crystal, symmetry, method, result
NaK2P, "P6_3/mmc, hexagonal", r2SCAN+rVV10, unit cell volume 237.9 Å³; number of formula units Z 2
AuNaI2, "P-42m, tetragonal", r2SCAN+rVV10, unit cell volume (Z = 2) 300.8 Å³